Simulation summary

- VMn₃Rh₄ (space group No. 47): r2SCAN meta-GGA density of states at the Fermi energy 0.43 per eV per atom
- CaNiRu (space group Imma): r2SCAN meta-GGA density of states at the Fermi energy 0.79 per eV per atom
- NbRhIn (space group P63/mmc): r2SCAN meta-GGA density of states at the Fermi energy 0.41 per eV per atom
- Ba₂Ni₃ (space group No. 164): r2SCAN+rVV10 density of states at the Fermi energy 0.75 per eV per atom
- FeZn₂Al (space group No. 139): r2SCAN meta-GGA density of states at the Fermi energy 0.26 per eV per atom
- Rh₂Ir₉Pt (space group No. 123): r2SCAN meta-GGA density of states at the Fermi energy 1.07 per eV per atom
- ScAu₂In (space group No. 123): r2SCAN meta-GGA density of states at the Fermi energy 0.38 per eV per atom
- Zr₃Te₂S₄ (space group No. 156): r2SCAN+rVV10 density of states at the Fermi energy 0.12 per eV per atom
- LaNi4Cu8 (space group I4/mmm): r2SCAN meta-GGA density of states at the Fermi energy 0.50 per eV per atom
- Sr₄MnRuO₈ (space group No. 123): r2SCAN+U density of states at the Fermi energy 0.12 per eV per atom
- Y₂Pt₆P (space group No. 166): r2SCAN meta-GGA density of states at the Fermi energy 0.28 per eV per atom
- LaPt₂Ge₂ (space group No. 129): r2SCAN meta-GGA density of states at the Fermi energy 0.53 per eV per atom
- PtBi₃ (space group No. 204): r2SCAN+rVV10 density of states at the Fermi energy 0.54 per eV per atom
- La₂Pt₃Al₄Si (space group No. 115): r2SCAN meta-GGA density of states at the Fermi energy 0.54 per eV per atom
- BaSr₇CoFe₇O₂₄ (space group No. 160): r2SCAN+U density of states at the Fermi energy 0.12 per eV per atom
- Zr₂CuAl₂ (space group No. 12): r2SCAN meta-GGA density of states at the Fermi energy 0.46 per eV per atom
- Ag₈ZnAl₂ (space group No. 12): r2SCAN meta-GGA density of states at the Fermi energy 0.24 per eV per atom
- Ta₂Nb₅Ir (space group No. 139): r2SCAN meta-GGA density of states at the Fermi energy 0.64 per eV per atom
- YZn₂Sn (space group No. 123): r2SCAN meta-GGA density of states at the Fermi energy 0.28 per eV per atom
- GdNi2As2 (space group I4/mmm): r2SCAN meta-GGA density of states at the Fermi energy 0.34 per eV per atom
- Ca2AgGa3 (space group Cm): r2SCAN meta-GGA density of states at the Fermi energy 0.42 per eV per atom
- Ti₂Ni₂Ga (space group No. 71): r2SCAN meta-GGA density of states at the Fermi energy 0.83 per eV per atom
- Zr4CTe5 (space group C2/m): r2SCAN+rVV10 density of states at the Fermi energy 0.53 per eV per atom
- ordered LaIn₁.₅Al₀.₅ (space group No. 69): r2SCAN meta-GGA density of states at the Fermi energy 0.49 per eV per atom
- Sc₄AuSbO (space group No. 63): r2SCAN meta-GGA density of states at the Fermi energy 0.35 per eV per atom
- YCu₆Al₆ (space group No. 71): r2SCAN meta-GGA density of states at the Fermi energy 0.23 per eV per atom
- Ba2NiPdO5 (space group Cmc21): r2SCAN+U density of states at the Fermi energy 0.15 per eV per atom
- CaSc (space group No. 129): r2SCAN meta-GGA density of states at the Fermi energy 0.87 per eV per atom
- HfPd₂Cu (space group No. 59): r2SCAN meta-GGA density of states at the Fermi energy 0.39 per eV per atom
- La₂Ag₆Zn (space group No. 164): r2SCAN meta-GGA density of states at the Fermi energy 0.62 per eV per atom
- LiCl2F8 (space group C2/c): r2SCAN+rVV10 density of states at the Fermi energy 0.25 per eV per atom
- Y₂Ag₂Ge₃ (space group No. 63): r2SCAN meta-GGA density of states at the Fermi energy 0.24 per eV per atom